DFT results

At the r2SCAN level, tetragonal Sc₂Sr₂O₅ [P4/mmm] shows a me* in the ab plane of 0.89 m_0 and an electron effective mass along c of 0.65 m_0. According to r2SCAN+rVV10, tetragonal Ca₂RbCsAs₂ [P4mm] has a me* in the ab plane of 0.24 m_0 and an electron effective mass along c of 0.33 m_0. According to r2SCAN+rVV10, monoclinic BaTe₂ [C2/c] has a me*[100] of 0.067 m_0, an electron effective mass along b of 0.23 m_0 and a me* (⊥ ab) of 2.4 m_0. According to r2SCAN, Li2YReN4 [C2] has an electron effective mass at 22° from the normal to the ab plane of 1.2 m_0, an electron effective mass along b of 1.4 m_0 and a conduction-band effective mass at 2° from [101̄] of 2.4 m_0. According to r2SCAN+U+rVV10, monoclinic CrCaCs₂Br₆ [C2/m] has an electron effective mass along b of 1.4 m_0. According to r2SCAN+rVV10, monoclinic C₇H₈ClN₃O₄S₂ [P2₁] has an electron effective mass along b of 7.1 m_0 and an electron mass 13° off the c-axis of 25 m_0. At the r2SCAN level, AgNO3 [P21212] shows an electron effective mass along c of 1.6 m_0, a me*[100] of 2.8 m_0 and an electron effective mass along b of 4.0 m_0. According to r2SCAN, trigonal OsMnRbO₆ [P312] has a me* in the ab plane of 5.1 m_0 and an electron effective mass along c of 40 m_0.